Ga3Zr2 (space group Fdd2)
functional: r2SCAN
unit-cell volume (Z = 8): 717.6 Å³

wurtzite aluminum antimonide (space group P63mc)
functional: PBE
unit-cell volume: 121.0 Å³
number of atoms in the cell: 4

ZnBeGe2N4 (space group Amm2)
functional: r²SCANh
unit-cell volume: 163.4 Å³
number of formula units Z: 2

SnHgCu2TeSe3 (space group Cm)
functional: r2SCAN
unit-cell volume (Z = 2): 416.4 Å³

Ga2ZnCuY (space group I4mm)
functional: PBEsol
unit-cell volume (Z = 2): 171.8 Å³

AlGaN2 (space group P3m1)
functional: PBEsol
unit-cell volume (4 atoms): 43.75 Å³

hcp gold (space group P63/mmc)
functional: r²SCAN+SOC
unit-cell volume (2 atoms): 34.81 Å³
volume per atom: 17.41 Å³

CsLiCdSe2 (space group I-4m2)
functional: r²SCAN+rVV10
unit-cell volume: 279.2 Å³
number of formula units Z: 2

rock-salt cesium bromide
functional: AM05
unit-cell volume (8 atoms): 386.5 Å³
volume per atom: 48.31 Å³

La2YTi (space group Pmmm)
functional: PBEsol
unit-cell volume (4 atoms): 113.0 Å³

EuNaSiO4 (space group Pnma)
functional: r2SCAN
unit-cell volume (28 atoms): 380.0 Å³

Ti2ZrHfS8 (space group P422)
functional: MACE-MPA-0 (machine-learned potential)
unit-cell volume: 236.2 Å³
number of atoms in the cell: 12
volume per atom: 19.68 Å³

Ti3HfO8 (space group P2/m)
functional: r2SCAN
unit-cell volume: 131.1 Å³
number of formula units Z: 1
volume per atom: 10.93 Å³

Al2PSb (space group P-4m2)
functional: SevenNet-0 (machine-learned potential)
unit-cell volume: 99.08 Å³
number of formula units Z: 1
volume per atom: 24.77 Å³

SnPb4S4Te (space group R3m)
functional: r2SCAN
unit-cell volume (hexagonal axes, 30 atoms): 831.2 Å³

PoCl (space group C2/m)
functional: optPBE-vdW
unit-cell volume: 524.7 Å³
number of formula units Z: 8

Ga2TeSe (space group P-6m2)
functional: r²SCAN+D3(BJ)
unit-cell volume: 219.1 Å³
number of formula units Z: 2
volume per atom: 27.38 Å³

Zn2CdMg2O5 (space group Imm2)
functional: vdW-DF-C09
unit-cell volume: 256.0 Å³
number of atoms in the cell: 20
volume per atom: 12.80 Å³

Al3Ru2Ni (space group P-3m1)
functional: PBE
unit-cell volume: 78.23 Å³
number of formula units Z: 1

Bi5AlGa4 (space group Imm2)
functional: PBEsol
unit-cell volume (20 atoms): 636.1 Å³

GaAl2P2As (space group Imm2)
functional: r2SCAN
unit-cell volume (Z = 2): 254.3 Å³

CuPdRhZr (space group Pmmm)
functional: r2SCAN
unit-cell volume: 60.38 Å³
number of formula units Z: 1

Co6IrPd (space group Fm-3m)
functional: PBE
unit-cell volume: 385.9 Å³
number of formula units Z: 4

AlCo4Ti5 (space group P4/mmm)
functional: PBEsol
unit-cell volume: 133.9 Å³
number of formula units Z: 1